Q: What does HSE06 give for Ag$_3$B$_7$ClO$_{13}$ (space group F$\bar{4}$3c, #219)?
A: The highest magnetic moment on any atom is 0.58 μ_B, the saturation magnetisation μ_0M_s is 0.00 T and the E(lowest non-FM order) − E(FM) is -12 meV per magnetic atom.

Task: estimate the r2SCAN result for AlCr2O6 (space group P42/mnm).
Answer: highest magnetic moment on any atom 1.56 μ_B, saturation magnetisation μ_0M_s 0.42 T, spin polarization ratio at the Fermi energy (absolute value) 100 % and E(lowest non-FM order) − E(FM) 63 meV per magnetic atom

Task: estimate the r2SCAN result for titanium ruthenium germanide (Ti$_8$Ru$_{13}$Ge$_7$) (space group P$\bar{1}$, #2).
Answer: highest magnetic moment on any atom 1.09 μ_B, saturation magnetisation μ_0M_s 0.00 T, spin polarization ratio at the Fermi energy (absolute value) 0.00 % and E(lowest non-FM order) − E(FM) -7 meV per magnetic atom

Task: estimate the r2SCAN result for NbMo2O6 (space group P42/mnm).
Answer: highest magnetic moment on any atom 0.89 μ_B, saturation magnetisation μ_0M_s 0.00 T and E(lowest non-FM order) − E(FM) -69 meV per magnetic atom

Task: estimate the r2SCAN+U result for VO (space group P21212).
Answer: highest magnetic moment on any atom 1.98 μ_B and saturation magnetisation μ_0M_s 0.00 T

Task: estimate the r2SCAN+U result for strontium gallium molybdenum oxide (Sr$_2$GaMoO$_6$) (space group I4/m, #87).
Answer: highest magnetic moment on any atom 0.51 μ_B, saturation magnetisation μ_0M_s 0.00 T and E(lowest non-FM order) − E(FM) -7 meV per magnetic atom

Q: What does r2SCAN+rVV10 give for potassium iron selenide (K$_3$Fe$_2$Se$_4$) (space group Pnma, #62)?
A: The highest magnetic moment on any atom is 3.46 μ_B, the saturation magnetisation μ_0M_s is 0.00 T and the E(lowest non-FM order) − E(FM) is -148 meV per magnetic atom.

Q: What does r2SCAN+U give for molybdenum oxide (MoO$_2$) (space group Fm$\bar{3}$m, #225)?
A: The highest magnetic moment on any atom is 1.32 μ_B, the saturation magnetisation μ_0M_s is 0.77 T and the E(lowest non-FM order) − E(FM) is 25 meV per magnetic atom.